Simulation summary

According to r²SCAN, WCr2 in Fd-3m has an average volume per atom of 12.9 Å^3/atom.

According to r²SCAN, Zn$_2$MgBaGe$_2$ in P$\bar{3}$m1 has an average volume per atom of 21.9 Å^3/atom.

At the r²SCAN level, GaSr$_5$ in P4/mmm shows an average volume per atom of 46.2 Å^3/atom.

According to PET-OMat-S (machine-learned potential), Ga2Si2O7 in C2/m (-3.6% uniaxial strain along [001]) has an average volume per atom of 10.6 Å^3/atom.

According to r²SCAN, Y4NiB14 in P4/mnc has an average volume per atom of 10.3 Å^3/atom.

At the r²SCAN level, Ag$_5$Ca$_6$Ge in Cmmm shows an average volume per atom of 24.7 Å^3/atom.

According to r²SCAN, Ag$_8$Sc$_3$ in C2/m has an average volume per atom of 18.2 Å^3/atom.

At the r2SCAN+rVV10 level, Ag2VF8 in C2/m shows an average volume per atom of 13.2 Å^3/atom.